compound; symmetry; theory; result; experimental value
Sr2PtO3; Immm; DFT-r2SCAN; spontaneous polarization P_s 0.0 μC/cm²; -
SrCaMgAsP; Cmc2₁, No. 36; r2SCAN+rVV10; "spontaneous polarization P_s 14.3 μC/cm²; upper limit of the energy barrier to polarisation reversal 62.3 meV/atom; upper bound to the double-well depth of the polar distortion 62.3 meV/atom; upper bound on the ideal switching field 46.8 MV/cm; energy difference ΔE (non-polar reference minus polar structure) 62.3 meV/atom"; -
nickel diarsenate (Ni₂As₂O₇); P1, No. 1; r2SCAN+U; "spontaneous polarization P_s 6.7 μC/cm²; upper limit of the energy barrier to polarisation reversal 13.6 meV/atom; upper bound to the double-well depth of the polar distortion 8.4 meV/atom; upper bound on the ideal switching field 87.0 MV/cm; energy difference ΔE (non-polar reference minus polar structure) 8.8 meV/atom"; -
K4CuIn5Se10; I-4; r2SCAN+rVV10, at 0 K, by one route; spontaneous polarization P_s 0 μC/cm²; -
FeAlO₃; R3c, No. 161; r2SCAN+U, at 0 K, by one route; spontaneous polarization P_s 99.5 μC/cm²; -
ordered PbZr₀.₅Ti₀.₅O₃; I4mm, No. 107; DFT-r2SCAN; "spontaneous polarization P_s 82.0 μC/cm²; upper limit of the energy barrier to polarisation reversal 24.1 meV/atom; upper bound to the double-well depth of the polar distortion 24.1 meV/atom; upper bound on the ideal switching field 5.4 MV/cm; energy difference ΔE (non-polar reference minus polar structure) 24.1 meV/atom"; PbZr0.5Ti0.5O3 (alloy): spontaneous polarisation = 35.7 μC/cm² (film, on platinum, annealed at 700 C)